r²SCAN gives carbon replacing silicon at the interface between NiSi(100) and Si(111) (0.65 x 10^14 cm^-2) (remark: another sort of site lies lower; an idealized interface; this method failed its lab check) a shift of the electron barrier (doped less clean) of 0.06 eV.

r²SCAN gives hydrogen interstitial at the TiSi(001)/Si(111) interface (1.95 x 10^14 cm^-2) (remark: an idealized interface; this method failed its lab check) a shift of the electron barrier (doped less clean) of -0.03 eV.

r²SCAN gives boron replacing silicon at the interface between TiSi(010) and Si(110) (0.8 x 10^14 cm^-2) (remark: an idealized interface; this method failed its lab check) a shift of the electron barrier (doped less clean) of 0.02 eV.

r²SCAN predicts that aluminum replacing silicon at the interface between TiSi(001) and Si(111) (1.95 x 10^14 cm^-2) (remark: a nearly equal site gives another shift; an idealized interface; this method failed its lab check) has a shift of the electron barrier (doped less clean) of 0.39 eV.

r²SCAN predicts that interfacial H interstitial, NiSi$_{0.5}$Ge$_{0.5}$(10$\bar{1}$) on Si$_{0.5}$Ge$_{0.5}$(111) (0.94 x 10^14 cm^-2) (remark: the Fermi level reaches a band edge; an idealized interface; this method failed its lab check) has a shift of the electron barrier (doped less clean) of 0.10 eV.

r²SCAN predicts that CoSi$_2$(111)/Si(111) interface (type B) with Zr substituted for Co (0.65 x 10^14 cm^-2) (remark: another sort of site lies lower; an idealized interface; this method failed its lab check) has a shift of the electron barrier (doped less clean) of -0.05 eV.

r²SCAN gives chlorine interstitial at the interface between type-A NiSi$_2$(111) and Si(111) (1.95 x 10^14 cm^-2) (remark: another sort of site lies lower; an idealized interface; this method failed its lab check) a shift of the electron barrier (doped less clean) of 0.01 eV.

r²SCAN gives Ge substituting for Ga at the Pd(001)/GaAs(001) interface (0.78 x 10^14 cm^-2) (remark: an idealized interface; this method failed its lab check on Si and Ge) a shift of the electron barrier (doped less clean) of -0.02 eV.